Simulation summary

LiSrP (P-6m2, hexagonal) | SG4 | volume of the conventional unit cell: 65.49 Å³ | number of formula units Z: 1